We ran PBEsol on CaRu2Sb2 in I4/mmm, #139 and found that its lowest zone-center optical phonon frequency (negative if imaginary) is 100.8 cm⁻¹, its phonon contribution to the basal-plane electrical resistivity at 300 K is 32.07 uOhm cm, its phonon contribution to the c-axis resistivity at 300 K is 16.45 uOhm cm, its EPC constant λ is 0.260 and its electronic MFP λ_e (T = 300 K) is 9.063 nm.